| formula | space group | method | energy above hull (E_hull) [meV per atom] | atomisation energy per atom [eV atom⁻¹] | electronic density of states at the Fermi level N(E_F) [per eV per atom] | bare Sommerfeld coefficient [mJ/(mol K²)] | density ρ [g/cm³] | formation energy with SOC [eV atom⁻¹] |
|---|---|---|---|---|---|---|---|---|
| Li₂Ta₃N₅ | C2/m | r2SCAN meta-GGA | 20 | 6.39 | 0.15 | 3.5 | 10.49 | -1.292 |